Crystal & Space group & Theory & Result \\
\hline
Ti₂O₂N & Pnma & DFT (PBE) & atomic volume 9 A^3/atom \\
RuNbN₂ & P3̄m1 & r2SCAN meta-GGA & wavenumber of the lowest-lying optical phonon at the Brillouin zone centre (negative if imaginary) -207.9 cm⁻¹ \\